DFT results

AlMo2V5 [No. 139] by r²SCAN -> modulus of rigidity (G) 84.4 GPa, E-modulus 223 GPa, Poisson ratio 0.32, D_calc 7.03 g/cm3, bulk modulus under hydrostatic loading 207 GPa, universal elastic anisotropy index 0.01
BBe2Co3 [No. 63] by r²SCAN -> modulus of rigidity (G) 116 GPa, E-modulus 293 GPa
B2VZr [No. 38] by r²SCAN -> modulus of rigidity (G) 158 GPa, E-modulus 376 GPa, Poisson ratio 0.19, D_calc 5.97 g/cm3, bulk modulus under hydrostatic loading 199 GPa, universal elastic anisotropy index 0.31
ZnAlGeAs3 [Cm] by r²SCAN+rVV10 -> modulus of rigidity (G) 43 GPa, E-modulus 108 GPa
Ir3Ru3V2 [No. 187] by r²SCAN -> modulus of rigidity (G) 173 GPa, E-modulus 442 GPa, Poisson ratio 0.27, D_calc 15 g/cm3, bulk modulus under hydrostatic loading 324 GPa, universal elastic anisotropy index 0.05
SnP2S6 [R3] by r²SCAN+rVV10 -> modulus of rigidity (G) 17.1 GPa, E-modulus 41.8 GPa, Poisson ratio 0.22, D_calc 3.04 g/cm3, bulk modulus under hydrostatic loading 21.1 GPa, universal elastic anisotropy index 3.8
GaO12P3Zr2 [No. 167] by r²SCAN -> modulus of rigidity (G) 48.6 GPa, E-modulus 128 GPa, Poisson ratio 0.32, D_calc 3.35 g/cm3, bulk modulus under hydrostatic loading 120 GPa, universal elastic anisotropy index 0.44
CdHg2Se2Te [No. 36] by r²SCAN+rVV10 -> modulus of rigidity (G) 13 GPa, E-modulus 35 GPa
BCaNPd [No. 129] by r²SCAN -> modulus of rigidity (G) 65.3 GPa, E-modulus 168 GPa, Poisson ratio 0.28, D_calc 5.28 g/cm3, bulk modulus under hydrostatic loading 127 GPa, universal elastic anisotropy index 0.34
Al2FLiO3 [No. 166] by r²SCAN -> modulus of rigidity (G) 87.9 GPa, E-modulus 219 GPa
NdRuSn3 [No. 223] by r²SCAN -> modulus of rigidity (G) 39.6 GPa, E-modulus 105 GPa, Poisson ratio 0.32, D_calc 8.61 g/cm3, bulk modulus under hydrostatic loading 97.5 GPa, universal elastic anisotropy index 0.00
AgIr2Sc3 [No. 123] by r²SCAN -> modulus of rigidity (G) 58.9 GPa, E-modulus 153 GPa, Poisson ratio 0.30, D_calc 9.80 g/cm3, bulk modulus under hydrostatic loading 129 GPa, universal elastic anisotropy index 0.26